First-principles data

| compound | space group | method | result | experimental value |
|---|---|---|---|---|
| Heusler ScPt₂Al | - | DFT (r2SCAN) | theoretical density 11.98 g/cm^3; crystal binding energy relative to isolated atoms 5.93 eV atom⁻¹; Fermi-level density of states 0.42 per eV per atom | - |
| copper niobium chloride (CuNbCl₆) | P1 | r²SCAN+D4 | theoretical density 3.20 g/cm^3; energy above the convex hull of competing phases -9 meV per atom | - |
| Eu₂Mn₂S₃I₂ | P3̄m1 | DFT (PBE) | theoretical density 4.49 g/cm^3; crystal binding energy relative to isolated atoms 3.76 eV atom⁻¹; Fermi-level density of states 0.781 per eV per atom | - |
| Lu-Pd-Zn compound Lu₂PdZn | Fm3̄m | DFT (r2SCAN) | theoretical density 10.66 g/cm^3; crystal binding energy relative to isolated atoms 4.21 eV atom⁻¹; Fermi-level density of states 0.47 per eV per atom | - |
| potassium copper fluoride (KCu₂F₆) | I4₁/amd | DFT (r2SCAN) | theoretical density 3.63 g/cm^3; energy above the convex hull of competing phases 8 meV per atom; crystal binding energy relative to isolated atoms 3.64 eV atom⁻¹; Fermi-level density of states 0.14 per eV per atom | - |
| Lu2Te4O11 | C2/c | r²SCAN+rVV10 | theoretical density 7.34 g/cm^3; energy above the convex hull of competing phases -14 meV per atom; crystal binding energy relative to isolated atoms 5.01 eV atom⁻¹ | - |
| chromium iridium oxide (CrIr₂O₆) | P4₂/mnm | DFT (r2SCAN) | theoretical density 9.53 g/cm^3; energy above the convex hull of competing phases -8 meV per atom; crystal binding energy relative to isolated atoms 5.24 eV atom⁻¹; Fermi-level density of states 0.26 per eV per atom | - |
| L21 Cu₂MnAl | - | DFT (r2SCAN) | theoretical density 6.74 g/cm^3; energy above the convex hull of competing phases -5 meV per atom; crystal binding energy relative to isolated atoms 3.88 eV atom⁻¹; Fermi-level density of states 0.30 per eV per atom | density = 6.6 g/cm³ (β, ordered Heusler, calculated from X-ray structure) |